DFT results

Sn3Ge3Cl16 (P1), +3% uniaxial strain along [100]
functional: LDA
effective mass of electrons: 1.30 m0

Li₁₂MnO₇ (Pnma)
functional: r²SCAN+U
crystallographic density Dx: 2.39 g/cm³
ΔE vs. competing phases: 20 meV/atom

Ba₂In₂Bi₂P (C2/m)
functional: r²SCAN+rVV10
Ba 5d partial density of states at the Fermi level per eV per Ba atom: 0.13
In 5s partial density of states at the Fermi level per eV per In atom: 0.071
In 5p partial density of states at the Fermi level per eV per In atom: 0.22
Bi 6s partial density of states at the Fermi level per eV per Bi atom: 0.035
Bi 6p partial density of states at the Fermi level per eV per Bi atom: 0.38
P 3p partial density of states at the Fermi level per eV per P atom: 0.099

NaAg2ScCl6 (R-3)
functional: r2SCAN
frequency of the lowest Γ-point optical mode (negative values denote imaginary frequencies): 33.21 cm⁻¹
orientationally averaged electronic relative permittivity εr,∞: 3.442
n_avg (long-wavelength limit, mean over directions): 1.855
birefringence Δn (ne − no): 0.009

Li2Ti2Ni2GaAl (P-4m2)
functional: r2SCAN
average Bader volume of Li: 2.9 Å3
average Bader volume of Ti: 11.3 Å3
average Bader volume of Ni: 21.6 Å3
average Bader volume of Ga: 18.4 Å3
average Bader volume of Al: 11.3 Å3

CaCu2SiS4 (I-42m)
functional: r2SCAN
volume: 19.6 Å3/atom

RbSbS3 (P21)
functional: r²SCAN + spin-orbit coupling
spin-splitting energy ΔE (VB): 55 meV
conduction-band spin splitting Δc: 39 meV
spin-splitting strength α in the conduction band: 0.37 eV Å

SrAl₂SnS₆ (C2/c), recoil-free γ-ray resonance absorption by tin-119
functional: r²SCAN+rVV10
Sn Mössbauer isomer shift with respect to CaSnO₃ or SnO₂: 1.25 mm/s
quadrupole splitting (QS) at the Sn site: -0.45 mm/s
EFG Vzz (Sn): 4.79 ×10²¹ V/m²
tin electric field gradient (EFG) asymmetry parameter: 0.96

NaNbO₂ (P6₃/mmc), hole transport
functional: r²SCAN + spin-orbit coupling
maximum PF/τ at room temperature: 3.8 ×10¹⁰ W/(m K² s)
maximum PF/τ at 600 K: 10 ×10¹⁰ W/(m K² s)
maximum PF/τ at 900 K: 18 ×10¹⁰ W/(m K² s)

BaIn₂O₄ (P2₁/c)
functional: r2SCAN
number of electrons in occupied 5p states per Ba atom: 5.9
occupied Ba 5p band center relative to the valence band maximum: -10.57 eV
number of electrons in occupied 5s states per In atom: 0.6
occupied In 5s band center relative to the valence band maximum: -4.78 eV
number of electrons in occupied 5p states per In atom: 0.8
occupied In 5p band center relative to the valence band maximum: -2.91 eV

Ba₂FeUO₆ (Fm3̄m)
functional: r²SCAN+U and HSE06
ν of the strongest IR band: 498 cm⁻¹
intensity of the strongest infrared line: 4587 km/mol
summed IR intensity ΣI_IR: 11371 km/mol
ωLO,max: 669 cm⁻¹

Ba₂ZnSnSe₅ (Cmc2₁)
functional: r²SCAN+rVV10
number of electrons in occupied 5p states per Sn atom: 2.0
number of electrons in occupied 4p states per Se atom: 5.0
occupied Se 4p band center relative to the valence band maximum: -1.83 eV

Ni₂₀Sn₃B₆ (Fm3̄m)
functional: r2SCAN
interband imaginary permittivity ε″ at 0.5 eV: 69
interband imaginary permittivity ε″ at 0.75 eV: 64
interband imaginary permittivity ε″ at 1 eV: 37
interband imaginary permittivity ε″ at 1.25 eV: 24
interband imaginary permittivity ε″ at 1.5 eV: 21
interband imaginary permittivity ε″ at 2 eV: 15

CaNi₂As₂ (P3̄m1)
functional: r2SCAN
interband imaginary permittivity ε″ at 3 eV: 3.4
interband imaginary permittivity ε″ at 5 eV: 5.9

C₁₀H₉N (P2₁/c)
functional: r²SCAN+rVV10
ΔE(VB1–VB2): 0.00 eV

Ir₅Ga₆ (Immm)
functional: r2SCAN
remark: metallic, and in good metals electrons carry most of the heat
ratio of bulk to shear moduli (K/G): 2.65
longitudinal elastic wave velocity (vl): 4.67 km/s
transverse sound velocity: 2.34 km/s
average acoustic velocity: 2.62 km/s
Debye temperature θD: 320 K
minimum phonon thermal conductivity: 0.87 W/(m K)